1. BAl$_{2}$N$_{3}$ (I$\bar{4}$m2, no. 119): PET-MAD-S 1.6 (machine-learned potential) cell volume 105.7 Å³, number of formula units Z 2